Calculated properties

formula	space group	case	measured	method	remark	result
ZnTiMg	P4/nmm	-	-	r²SCAN+SOC	-	average volume per atom 17 Å3/atom
Ta2ZrN(100) surface	P4/nmm	6.6 Å film	-	hybrid DFT (HSE06)	doubtful: it includes the strain energy of another functional's geometry	specific surface energy 2.7 J/m^2
CoNbTe2	P3m1	two-dimensional crystal, 2 layers	-	r²SCAN+D3(BJ)	-	cleavage energy Ecl 0.5 J/m^2
Na2TlOsBr8	P2/m	-	-	r²SCAN+rVV10 shifted to the HSE06 gap	-	direct absorption onset at α = 10 μm⁻¹ 1.63 eV; ideal solar cell efficiency η (thickness L = 0.5 μm, direct absorption) 25.5 %
natroxalate (Na2C2O4)	-	(001) face	-	DFT (r2SCAN)	-	specific surface energy 0.3 J/m^2
Ni4FeNb	F-43m	-	-	DFT (r2SCAN)	-	magnetization 0.57 T; DOS spin polarization at EF -64 %
Rh3Mg7	C2/m	-	-	DFT (r2SCAN)	-	average volume per atom 17 Å3/atom
cubic antiperovskite CuMn3N	-	-	-	r²SCAN+DMFT at 600 K with a fixed double counting	-	relative change in ρ at one-tenth of the assumed scattering rate 1 %; S²σ (paramagnetic, DMFT, T = 600 K) 0.0 μW/(cm K²); paramagnetic-state electron thermal conductivity at 600 K from dynamical mean-field theory 6.5 W/mK
La3Si6N11(100) surface	P4bm	N termination above Si	-	DFT (r2SCAN)	-	specific surface energy 2.4 J/m^2
Bi4Sb3Te	Pm	-	-	r²SCAN+rVV10	-	bismuth 6s density of states at the Fermi energy per eV per bismuth atom 0.019; bismuth 6p density of states at the Fermi energy per eV per bismuth atom 0.69; antimony 5s density of states at the Fermi energy per eV per antimony atom 0.067; antimony 5p density of states at the Fermi energy per eV per antimony atom 0.18; tellurium 5s density of states at the Fermi energy per eV per tellurium atom 0.084; tellurium 5p density of states at the Fermi energy per eV per tellurium atom 0.30
TiPt5Al	P4/mmm	-	-	DFT (r2SCAN)	-	CIELAB lightness L* 83; CIE a* 0.00; yellowness (b*) -3; CIELAB chroma 3
Na6PdF12	P-1	-	-	hybrid DFT (HSE06)	-	largest unsigned sphere-projected magnetic moment among fluorine sites 0.48 μB
FeC4O4·2H2O	R-3	-	-	r²SCAN+U+rVV10	-	total magnetic moment per atom 0.1 Bohr magnetons per atom
CuIr	R-3m	-	-	hybrid DFT (HSE06)	-	ΔEf 0.1 eV atom⁻¹
CdSiAsP	I2_12_12_1	-	-	DFT (r2SCAN)	-	largest longitudinal component of the piezoelectric stress tensor in any direction 0.10 C/m2; piezoelectric coefficient d33 maximized over crystal orientation 1.0 pC/N; maximum shear piezoelectric response d_shear 3.1 pC/N; hydrostatic charge coefficient dh (absolute value) 0.0 pC/N; piezoelectric voltage constant g33 maximized over crystal orientation 8.3 mV m/N; largest squared thickness coupling factor 0.1 %
β-InSe	-	-	electronic permittivity = 6.7 (β, in the basal plane, 298 K, Lorentz oscillator reflectance fit)	r²SCAN+rVV10 and r²SCAN	-	phonon frequency ω of the mode with the highest Raman intensity 114 cm-1; % of total integrated Raman intensity in the dominant peak 91; Raman efficiency of the strongest peak 9800 ×10⁻⁹ per cm per sr; total Raman scattering efficiency 11000 ×10⁻⁹ per cm per sr; Tr(ε∞)/3 7.08